First-principles data

## Sr5Au2Ga in No. 140
DFT-r2SCAN results
net spin moment (with spin-orbit coupling): 0.26 μB per formula unit

## TaCrGe in P-62m
DFT-r2SCAN results
shear modulus: 91.1 GPa
Young's modulus: 229 GPa
Poisson ratio: 0.26
density: 11.1 g/cm³
hydrostatic bulk modulus: 151 GPa
universal anisotropy index: 0.66

## W2GeP in No. 99
DFT-HSE06 results
lowest optical phonon at the zone centre (negative if imaginary): 147.8 cm⁻¹

## Zn2SiO4 in R-3
DFT-r2SCAN results
highest polar longitudinal frequency: 1005 cm-1

## C8H16B2CaN4 in Ccce
r2SCAN+rVV10 results
density: 1.23 g/cm³

## YNi2Ge2 in No. 139
DFT-r2SCAN results
electrons per atom (filled shells, Y 4d): 2.1
band centre from the Fermi level (filled shells, Y 4d): -2.77 eV
electrons per atom (filled shells, Ni 3d): 8.9
band centre from the Fermi level (filled shells, Ni 3d): -2.08 eV
electrons per atom (filled shells, Ge 4s): 1.4
band centre from the Fermi level (filled shells, Ge 4s): -9.41 eV

## Bi2WO6 in Pca21, interstitial Bi
DFT-HSE06 results
transition level above valence band (+5/+3): 1.14 eV
transition level below conduction band (+5/+3): 2.21 eV
transition level above valence band (+3/+1): 2.64 eV
transition level below conduction band (+3/+1): 0.72 eV

## AgCuIn4 in No. 69, Pt_Cu defect, 1 in 4
DFT-r2SCAN results
substitution energy: -1.5 eV